At the r²SCAN+rVV10 level, amorphous Si93N7 at 2.264 g/cm³ (remark: a learned potential made the glass) shows a pressure of -1.7 GPa.

According to r²SCAN+rVV10, amorphous B53C26H16Si5 at 2.004 g/cm³ (remark: a learned potential made the glass) has a pressure of -3.5 GPa.

According to r²SCAN+rVV10, a-C:H (7 at.% H, mass density 2.408 g cm⁻³) (remark: a learned potential made the glass) has a pressure of 4.3 GPa.

According to r²SCAN+rVV10, a-C:H (43 at.% H, mass density 2.481 g cm⁻³) (remark: a learned potential made the glass; the glass is under strong stress) has a pressure of 30.6 GPa.

At the r²SCAN+rVV10 level, amorphous C54Si22N14O10 at 2.592 g/cm³ (remark: a learned potential made the glass) shows a pressure of -2.1 GPa.